Simulation summary

formula & symmetry & functional & result \\
\hline
YAgSe2 & P2/m & PBEsol & unit cell volume 200.7 Å³; number of formula units Z 2 \\
cubic Mo$_{26}$Sc & Im$\bar{3}$m & r2SCAN & unit cell volume (Z = 2) 851.6 Å³ \\
tetragonal CrMn$_{3}$V$_{2}$ & P4/mmm & r2SCAN & cell volume V (6 atoms) 82.08 Å³ \\
tetragonal Co$_{3}$Ni & P4/mmm & PET-OMat-S (machine-learned potential) & cell volume 43.32 Å³; number of formula units Z 1 \\
hexagonal B$_{2}$SeSn$_{4}$Te & P$\bar{6}$m2 & MS1 & unit cell volume 163.9 Å³; number of atoms in the cell 8 \\
Pd2Ga & Pnma & PBE & unit-cell volume (12 atoms) 180.6 Å³ \\
B2 CoAl & Pm-3m & PBE & unit cell volume (2 atoms) 23.32 Å³ \\
Sr5Mg & P-6m2 & r2SCAN & unit cell volume 309.7 Å³; number of formula units Z 1; volume per atom 51.62 Å³ \\
tetragonal BaHoNi$_{2}$O$_{5}$ & P4/mmm & r2SCAN & unit cell volume 109.2 Å³; number of atoms in the cell 9 \\
ScSbGa2O6 & Pcc2 & HSE06 & unit cell volume 254.5 Å³; number of formula units Z 2 \\
monoclinic IrRhZr$_{2}$ & Pm & r2SCAN & unit cell volume (Z = 1) 72.28 Å³ \\
Sc6BiSe3 & P21/m & r2SCAN & unit-cell volume (Z = 2) 454.3 Å³ \\
trigonal Ga$_{2}$NiRh$_{3}$ & P$\bar{3}$m1 & PET-OMat-S (machine-learned potential) & volume of the unit cell (Z = 1) 81.18 Å³; volume per atom 13.53 Å³ \\
CaPt2Cd & Fm-3m & r2SCAN & unit cell volume (16 atoms) 301.7 Å³ \\
monoclinic O$_{8}$P$_{2}$PbTi & C2/c & r2SCAN & unit cell volume 640.8 Å³; number of formula units Z 4 \\
trigonal Br$_{6}$CaLaNa & P3 & r2SCAN & volume of the unit cell 254.7 Å³; number of atoms in the cell 9 \\
tetragonal K$_{2}$MgS$_{4}$Sn & I$\bar{4}$ & HSE06 & volume of the conventional unit cell (Z = 2) 457.8 Å³ \\
Ta3NbRe2 & P4/mmm & SevenNet-0 (machine-learned potential) & volume of the unit cell 102.9 Å³; number of formula units Z 1 \\
rhombohedral BiCa$_{2}$IrO$_{6}$ & R$\bar{3}$ & PBEsol & unit-cell volume (hexagonal axes, 30 atoms) 400.3 Å³ \\
tetragonal OTeZr & I$\bar{4}$m2 & MACE-MPA-0 (machine-learned potential) & unit cell volume (Z = 4) 264.8 Å³; volume per atom 22.07 Å³ \\
tetragonal NiSi$_{2}$V$_{5}$ & P$\bar{4}$m2 & r2SCAN & cell volume (8 atoms) 99.29 Å³ \\
tetragonal AgCuMgSnTe$_{4}$ & I$\bar{4}$ & MACE-MPA-0 (machine-learned potential) & cell volume 522.2 Å³; number of atoms in the cell 16 \\
CaZnSeS & P3m1 & r2SCAN & unit cell volume 107.7 Å³; number of atoms in the cell 4; volume per atom 26.92 Å³ \\
CsRbNpO4 & I4mm & r2SCAN+U & volume of the conventional unit cell 275.8 Å³; number of atoms in the cell 14 \\